First-principles data

r2SCAN predicts that monoclinic As1 Cd2 P3 Si2(001) surface in No. 5 (top layer a half-occupied layer of As, then Cd) has a filled surface-state level above Ev of 0.14 eV, a bulk CBM minus lowest unoccupied surface-state energy of 0.27 eV and an azimuthally averaged tensile surface stress of 2.5 N/m.

RPA@r2SCAN predicts that tetragonal Cr3 Ti2 in No. 139 has an enthalpy of formation of 0.1 eV atom⁻¹.